When Ti2S2SeTe (space group P3m1) is calculated with BEEF-vdW, the volume of the conventional unit cell is 139.7 Å³ and the number of formula units Z is 1.
We ran r²SCAN on Ga2Y3Ge2 (space group Immm) and found that its volume of the conventional unit cell (Z = 2) is 308.6 Å³.
We ran LDA on InPt2As (space group Pmn2_1) and found that its volume of the conventional unit cell (8 atoms) is 139.6 Å³ and its volume per atom is 17.45 Å³.
When Sn4AuNi (space group P4/mmm) is calculated with r²SCAN, the volume of the conventional unit cell (Z = 1) is 136.0 Å³.
We ran r2SCAN+rVV10 on Y2AsTe3 (space group P-4m2) and found that its volume of the conventional unit cell (Z = 1) is 160.3 Å³.
We ran r²SCAN on ReMg2LiN4 (space group Pmn2_1) and found that its volume of the conventional unit cell (16 atoms) is 201.8 Å³.
We ran r2SCAN+rVV10 on Hf4CB (space group I41md) and found that its volume of the conventional unit cell is 408.5 Å³ and its number of formula units Z is 4.
When KSeO4 (space group P-1) is calculated with LDA, the volume of the conventional unit cell (12 atoms) is 188.5 Å³.
We ran MACE-MPA-0 (machine-learned potential) on InAlAsSb (space group Pmm2) and found that its volume of the conventional unit cell is 117.7 Å³, its number of atoms in the cell is 4 and its volume per atom is 29.44 Å³.
We ran r2SCAN+D3(BJ)-ATM on In2AlGaN4 (space group Pc) and found that its volume of the conventional unit cell is 206.8 Å³, its number of formula units Z is 2 and its volume per atom is 12.93 Å³.
We ran PET-OMAD-S+D3(BJ) (machine-learned potential) on zirconium(IV) selenide (ZrSe2) (space group P-3m1) and found that its volume of the conventional unit cell is 67.72 Å³ and its number of formula units Z is 1.
When MoTiSi4 (space group P4/mmm) is calculated with LDA, the volume of the conventional unit cell is 80.05 Å³ and the number of formula units Z is 1.